## NiZn2Al (space group Pmmn)
r²SCAN results
reflectance at 450 nm: 61 %
reflectance at 550 nm: 57 %
reflectance at 633 nm: 52 %
reflectance at 650 nm: 50 %

## HfNi2Zn3 (space group P6/mmm)
r²SCAN results
reflectance at 450 nm: 48 %
reflectance at 550 nm: 49 %
reflectance at 633 nm: 53 %
reflectance at 650 nm: 55 %

## CaNi2Cu10 (space group Fmmm)
r²SCAN results
reflectance at 450 nm: 57 %
reflectance at 550 nm: 62 %
reflectance at 633 nm: 65 %
reflectance at 650 nm: 66 %

## ZrPtGe (space group Pnma)
r²SCAN results
reflectance at 450 nm: 49 %
reflectance at 550 nm: 49 %
reflectance at 633 nm: 54 %
reflectance at 650 nm: 54 %

## MgZrPt2Zn2 (space group P-3m1)
r²SCAN results
reflectance at 450 nm: 52 %
reflectance at 550 nm: 54 %
reflectance at 633 nm: 60 %
reflectance at 650 nm: 61 %

## D022-TiGa3
r²SCAN results
reflectance at 450 nm: 59 %
reflectance at 550 nm: 54 %
reflectance at 633 nm: 51 %
reflectance at 650 nm: 50 %

## ZrNb2 (space group P6_3/mmc)
r²SCAN results
reflectance at 450 nm: 63 %
reflectance at 550 nm: 63 %
reflectance at 633 nm: 62 %
reflectance at 650 nm: 63 %

## Cu3Al (space group I4/mmm)
r²SCAN results
reflectance at 450 nm: 50 %
reflectance at 550 nm: 36 %
reflectance at 633 nm: 87 %
reflectance at 650 nm: 89 %